the InSb(100) [F-43m]/HgCdTe₂(001) [P-4m2] [zincblende (100)] heterojunction was studied in r²SCAN+rVV10 with HSE06 band edges, where its valence offset (film less substrate) equals 0.513 eV and its conduction offset (film less substrate) equals 0.169 eV. Within r²SCAN, PaRhIn5 (P4/mmm) is found to have a magnetic moment of 0.00 μB/atom.